monoclinic F1 Se1 Zn1 in #5 / r2SCAN / mean electron effective mass: 0.49 m_e
tetragonal intermetallic Rh3Ir2Zn in #123 / r2SCAN / electrons per atom (filled shells, Rh 4d): 8.3 / band centre from the Fermi level (filled shells, Rh 4d): -3.07 eV / electrons per atom (filled shells, Ir 5d): 7.8 / band centre from the Fermi level (filled shells, Ir 5d): -3.77 eV / electrons per atom (filled shells, Zn 3d): 10 / band centre from the Fermi level (filled shells, Zn 3d): -7.24 eV
monoclinic Ag2 Mg1 S2 Se2 Si1 in #7 / HSEsol / computed band gap: 2.30 eV
WS2(0001)/CdP2(100) interface / r²SCAN+rVV10 with HSE06 band edges / valence offset (film less substrate): -0.39 eV / conduction offset (film less substrate): -1.00 eV
CuIn2GeO6 in P1 / r²SCAN+U / field gradient Vzz (Cu): -22.1 ×10²¹ V/m² / field gradient's asymmetry (Cu): 0.08 / quadrupole coupling size (Cu): 117 MHz / highest NQR line (Cu): 58.8 MHz / field gradient Vzz (Ge): -5.38 ×10²¹ V/m² / field gradient's asymmetry (Ge): 0.23
orthorhombic platinum germanide PtGe2 in #58 / r²SCAN with the coupling to phonons / Sommerfeld coefficient γ in r2SCAN: 3.42 mJ/(mol K²)
orthorhombic intermetallic Ac2Ni2In in #65 / r2SCAN / width of hyperbolic range: 0.00 eV / mean interband ε2 from 800 to 2500 nm: 40
orthorhombic hafnium germanide Hf5Ge4 in #62 / r2SCAN / mean on site force constant (Hf): 179 N/m / mean on site force constant (Ge): 166 N/m
tetragonal intermetallic RhZn2 in #141 / r2SCAN / volume: 13.6 Å³/atom
orthorhombic intermetallic Ti11Pt4Zn9 in #65 / r2SCAN / states at the Fermi level: 0.45 per eV per atom
tetragonal ordered TaNiAl0.5In0.5 in #115, constrained to the Ta2Pt2AlIn lattice / LDA / shear modulus (Hill average): 62.45 GPa / Young's modulus (Hill average): 150.6 GPa / elastic constant C11: 168.6 GPa / elastic constant C12: 47.59 GPa / elastic constant C13: 40.84 GPa / elastic constant C33: 172.7 GPa
tetragonal intermetallic ZrZnAg in #129 / PBEsol / lowest optical phonon at the zone centre (negative if imaginary): 75.65 cm⁻¹ / resistivity from phonons at 300 K (in the basal plane): 29.66 μΩ cm / resistivity from phonons at 300 K (along c): 35.94 μΩ cm / electron-phonon coupling constant λ: 0.605 / electrons' mean free path at 300 K: 4.163 nm
cubic spinel Zn2GeO4 in Fd-3m / r2SCAN / shear modulus: 75 GPa / Young's modulus: 199 GPa
Nb0.75Mn0.25B2 in #191, disordered solid solution / r2SCAN / mean sizes of spin moments in atomic spheres (Mn): 3.48 μB
tetragonal intermetallic Au5Cu3 in #123 / r2SCAN / density of states within about 0.2 eV of the Fermi level: 0.287 states/eV per atom
cubic barium indium oxide Ba6In2O in #225 / r2SCAN / absorption of a small sphere in water (400 to 700 nm): 28 μm²/μm³ / absorption of a small sphere in water (700 to 1350 nm): 9.0 μm²/μm³
cubic silver carbide Ag2C in #225 / r2SCAN / computed band gap: 0.00 eV
triclinic lead uranium oxide PbU3O8 in #2 / r²SCAN+U / net spin moment (with spin-orbit coupling): 3.73 μB per formula unit
K2MgF4 in I4/mmm, at 300 K / r2SCAN / lattice thermal conductivity: 4.0 W/(m K) / isotopically pure lattice thermal conductivity: 4.0 W/(m K) / lattice thermal conductivity in 100 nm grains: 3.3 W/(m K) / lattice thermal diffusivity: 1.6 mm²/s / isochoric heat capacity: 2.48 MJ/(m³ K) / heat capacity weighted anharmonic linewidth percent of frequency: 3.6
monoclinic titanium manganese copper oxide Ti13Mn5Cu6O4 in #8 / r2SCAN / density: 6.13 g/cm³ / energy above competing phases: 8 meV/atom / cohesive energy: 4.93 eV/atom / states at Fermi level: 0.53 per eV per atom
hexagonal rubidium titanium fluoride Rb2TiF6 in #186, neutral F vacancy, F-rich chemical potential, lattice site 6c, frac. coords. [0.48, 0.52, 0.96] / r2SCAN / unrelaxed formation energy: 6.04 eV / change of net moment: 1 μB
La2O3 glass, P-on-La substitution, mean of the individual site values / r2SCAN (remark: the same calculation in HSE06 failed its lab check; a learned potential made the glass) / transition level above valence band (+2/+1): 3.20 eV / transition level above valence band (+1/0): 1.45 eV / transition level above valence band (0/-1): 3.13 eV / transition level above valence band (+2/0): 2.32 eV
orthorhombic Ba3 Se5 Si1 in #62 / r²SCAN+rVV10 shifted to the HSE06 gap / refractive index at 589 nm (along a): 2.50 / refractive index at 589 nm (along b): 2.48 / refractive index at 589 nm (along c): 2.45
Ba3MnTa2O9 in P-3m1 / r2SCAN / bulk modulus: 148 GPa